Crystal; Symmetry; System; Theory; Remark; Directionally averaged hole effective mass (harmonic mean) [m0]
ClGeH3; Cmc21; on the lattice of SiH3Cl; HSE06+D3; doubtful; 1.583
AsS3F; Pc; on the lattice of PS3F; SOGGA11; -; 0.920